Computed values

| Crystal | Symmetry | Functional | Result |
|---|---|---|---|
| monoclinic Nb2Co3Pt4 | C2/m, monoclinic | r²SCAN | m(Nb) -0.15 μB |
| tetragonal HfFe4As2 | P42/mnm, tetragonal | r²SCAN | m(Hf) -0.20 μB; m(Fe) 2.59 μB |